Crystal, Theory, Remark, Sheet density [10¹²/cm²], Minimum nitride-plane buckling Δz_min [Å], Depth of the 2DEG in the channel [Å]
"TiC on nitride planes Al·Al·Al·Al·Al·Al·Al·Al·Al·Al·Al·Al·Ga·Ga on GaN at +0.5% strain, In in channel plane 5", PBE, planes in order from the GaN, 17.0, 0.57, 9.94